Simulation summary

According to HSE, AgBi3O6 [P2/m] has a mean distance d_avg of the 4 nearest atoms from the Ag site of 1.983 Å.